Compound & Space group & Case & Method & Result \\
\hline
CsTiBr3 & C2/m & at 300 K & r2SCAN+U+rVV10 & third-order anharmonic force in classically sampled thermal configurations as a percent of the harmonic force 25; percent of heat-carrying phonon scattering due to four-phonon processes 22; percentage contribution of tunneling to thermal conductivity 14 \\
La$_4$PdAl$_{12}$ intermetallic & Im$\bar{3}$m & - & r2SCAN & shear modulus of elasticity 58.9 GPa; E 140 GPa; lateral contraction ratio ν 0.19; D$_{calc}$ 4.59 g/cm^3; bulk modulus B 75.6 GPa; universal anisotropic index 0.04 \\
Sr$_7$AuGa$_{16}$Te$_{16}$Se$_{16}$ & P2 & - & r2SCAN & D$_{calc}$ 5.09 g/cm^3; decomposition energy (negative if stable) 46 meV per atom; cohesive energy (E$_{coh}$) 3.42 eV/atom \\
V$_3$WCr intermetallic & C2/m & - & r2SCAN & average interband contribution to Im(ε) in the 800–2500 nm range 32 \\
MgCd$_3$Te$_4$ (magnesium cadmium telluride) & Amm2 & - & r2SCANh & calculated E$_g$ 2.01 eV \\
(102) chalcostibite CuSbS$_2$ surface & Pnma & S termination above 2 Cu & r2SCAN+rVV10 & outward relaxation of surface S atoms relative to the slab center 0.05 angstrom \\
disilicon dinitride oxide (110) [Cmc2$_1$]/rhodium trifluoride (01$\bar{1}$2) [R$\bar{3}$c] & - & - & r2SCAN+rVV10 with HSE06 band edges & valence band offset ΔE$_v$ (positive if lower in the substrate) 0.36 eV; conduction band offset ΔE$_c$ (positive if lower in the substrate) 3.80 eV \\
Mn$_2$RhPd intermetallic & Cmmm & - & r2SCAN & manganese electric field gradient (V$_{zz}$) -1.66 ×10²¹ V/m²; electric field gradient asymmetry η at the manganese nucleus 0.00; magnitude of e²qQ/h at the Mn site 13.2 MHz; max. NQR freq. (Mn) 3.97 MHz; rhodium electric field gradient (V$_{zz}$) 2.06 ×10²¹ V/m²; electric field gradient asymmetry η at the rhodium nucleus 0.46 \\